Simulation summary

| Crystal | Symmetry | Theory | Remark | Result | expt. |
|---|---|---|---|---|---|
| RuIr2Co | P4/mmm, No. 123 | DFT-HSE06 | doubtful: it includes the strain energy of another functional's geometry | E_form -0.03 eV/atom | - |
| zinc-blende AlAs | F-43m, No. 216 | HISS | - | calculated HISS band gap 2.38 eV; calculated difference between the lowest direct and fundamental band gaps (E_dir − E_g) in HISS 1.03 eV | band gap 2.16 eV (approximate) |
| Ba2IrO6 | Fm-3m, No. 225 | DFT-HSE06 | - | calculated bandgap 0.00 eV | - |
| SrLaAl3O7 | Cmm2, No. 35 | DFT-r2SCAN | - | maximum squared thickness-shear coupling factor 4.5 %; largest effective transverse piezoelectric coefficient of a clamped film 0.62 C/m2; (e_31,f²/ε)_max 4.0 GPa | - |